Simulation summary

Ag2Al2SeS3 (C2), neutral Ag vacancy, under silver-rich conditions / r2SCAN / formation enthalpy: 1.22 eV
Sr3Mg4Au4 (Immm), neutral Mg antisite on the Au site (8-fold site), relative to the pure elements, supercell of 33 atoms / r2SCAN+SOC (remark: doubtful: it includes the strain energy of another functional's geometry) / formation enthalpy: 2.04 eV
Y3Pd4Ga4 (C2/m), neutral Pd vacancy (6-fold site), relative to the pure elements, supercell of 33 atoms / BEEF-vdW (remark: doubtful: it includes the strain energy of another functional's geometry) / formation enthalpy: 1.70 eV
LiCa2RuO6 (P2_1/c), neutral Ru antisite on the Li site, relative to the pure elements, supercell of 40 atoms / BLYP (remark: doubtful: it includes the strain energy of another functional's geometry) / formation enthalpy: 0.05 eV
Au7Ag5 (C2/m), neutral Ag vacancy (next to 4 Ag and 8 Au), 36-atom cell, Au-rich / rev-vdW-DF2 (remark: doubtful: it includes the strain energy of another functional's geometry) / formation enthalpy: 0.79 eV
HfNbMnCo (F-43m), neutral Mn vacancy, relative to the pure elements, supercell of 32 atoms / MACE-MPA-0 (machine-learned potential) / formation enthalpy: 1.04 eV
La3CrWO6S3 (P6_3/m), neutral S vacancy, under sulfur-rich conditions / r2SCAN / formation enthalpy: 2.57 eV
Ta6RhPt5 (Immm), neutral Rh antisite on the Ta site (next to 6 Pt, 2 Rh and 4 Ta), relative to the pure elements, supercell of 36 atoms / PBEsol / formation enthalpy: 0.24 eV
Cd2BiAsO6 (Cmc2_1), neutral Bi antisite on the Cd site, relative to the pure elements, supercell of 40 atoms / r2SCAN+D3(BJ)-ATM / formation enthalpy: 1.89 eV
farringtonite-type Co3(PO4)2 (P2_1/c), neutral O vacancy, Wyckoff position 4e at (0.28, 0.64, 0.45), O-rich limit / r2SCAN+U / formation enthalpy: 4.86 eV
Ga7P6As (Cm), neutral As antisite on the P site (site 6 of 6), relative to the pure elements, supercell of 28 atoms / LDA (remark: doubtful: it includes the strain energy of another functional's geometry) / formation enthalpy: 0.16 eV
Hf2Ta3VC6 (P3m1), neutral C vacancy (site 2 of 6), 48-atom cell, from the pure elements / LDA (remark: doubtful: it includes the strain energy of another functional's geometry) / formation enthalpy: 1.23 eV
SrCuAs (P63/mmc), neutral Cu vacancy, Cu-rich / r2SCAN / formation enthalpy: -0.17 eV
InAl3P4 (P-43m), neutral Al vacancy, under aluminum-rich conditions / r2SCAN / formation enthalpy: 5.48 eV
HfTi3Si2C6 (P3m1), neutral C vacancy (site 4 of 6), relative to the pure elements, supercell of 48 atoms / TM (remark: doubtful: it includes the strain energy of another functional's geometry) / formation enthalpy: 1.75 eV
Sr2CoWO6 (P-1), neutral O vacancy, Wyckoff 2i, x = 0.29, y = 0.52, z = 0.29, oxygen-rich growth / r2SCAN+U / formation enthalpy: 5.84 eV
FeZnSn2O6 (R3), neutral Fe vacancy, relative to the pure elements, supercell of 40 atoms / PBEsol / formation enthalpy: 0.09 eV
LaPd6In (P4/mmm), neutral La vacancy, relative to the pure elements, supercell of 32 atoms / LDA (remark: doubtful: it includes the strain energy of another functional's geometry) / formation enthalpy: 6.34 eV
Pd5SnSe (P4/mmm), neutral Sn-on-Pd antisite (11-fold site), 28-atom cell, from the pure elements / HSE06 (remark: doubtful: it includes the strain energy of another functional's geometry) / formation enthalpy: 1.12 eV
CaTi2Ir2 (I4/mmm), neutral Ir interstitial, relative to the pure elements, supercell of 25 atoms / OFR2 (remark: doubtful: it includes the strain energy of another functional's geometry) / formation enthalpy: 0.73 eV
Hf5Al3N (P6_3/mcm), neutral N vacancy, under nitrogen-rich conditions / r2SCAN / formation enthalpy: 3.59 eV
Zr5AlSb3 (P6_3/mcm), neutral Al vacancy, relative to the pure elements, supercell of 36 atoms / PET-OMat-S (machine-learned potential) / formation enthalpy: 1.06 eV
Zr3SiC (Cmcm), neutral Si vacancy, Si-rich / r2SCAN / formation enthalpy: 3.38 eV
Pt2PdAu9 (P4/mmm), neutral Au vacancy (site 1 of 4), 24-atom cell, from the pure elements / HSE06 (remark: doubtful: it includes the strain energy of another functional's geometry) / formation enthalpy: 0.97 eV